Calculated properties

hexagonal SnAt2 (P63mc) / r²SCAN+rVV10 / energy above hull 0.0 meV/atom / density 6.96 g/cm³ / formation energy with spin-orbit coupling -0.280 eV/atom
CaLa2HfO6 (P21/c) / r2SCAN / energy above hull 0.0 meV/atom / cohesive energy 7.02 eV/atom / density 6.79 g/cm³ / formation energy with spin-orbit coupling -3.684 eV/atom
CsMgVBr6 (C2) / r²SCAN+U+rVV10 / energy above hull 54 meV/atom / density 3.60 g/cm³
orthorhombic Ba2Si2O5(OH)2·H2O (Fdd2) / r2SCAN / energy above hull 2 meV/atom / cohesive energy 5.26 eV/atom / density 3.70 g/cm³
Fr2KNbTe4 (I-42m) / r²SCAN+rVV10 / energy above hull 5 meV/atom / density 4.99 g/cm³ / formation energy with spin-orbit coupling -0.937 eV/atom
monoclinic Ca2CrO4 (C2) / r²SCAN+U / energy above hull 31 meV/atom / density 3.98 g/cm³
rhombohedral KTl2UI6 (R3) / r²SCAN+U / energy above hull 28 meV/atom / density 4.90 g/cm³
monoclinic C12H8CuN8NiO4 (C2/c) / r²SCAN+rVV10 / energy above hull 295 meV/atom / cohesive energy 5.13 eV/atom / density 1.79 g/cm³
monoclinic KSrFeBr5 (C2/c) / r²SCAN+U+rVV10 / energy above hull 81 meV/atom / density 3.39 g/cm³
Ce2NpZrN6 (P21/c) / r2SCAN / energy above hull 27 meV/atom / cohesive energy 6.23 eV/atom / density 8.30 g/cm³ / formation energy with spin-orbit coupling -1.594 eV/atom
monoclinic KCdZnCl5 (C2/c) / r²SCAN+rVV10 / energy above hull 13 meV/atom / cohesive energy 2.97 eV/atom / density 3.10 g/cm³
C13H16O3Si (Cc) / r²SCAN+rVV10 / energy above hull 284 meV/atom / cohesive energy 4.80 eV/atom / density 1.36 g/cm³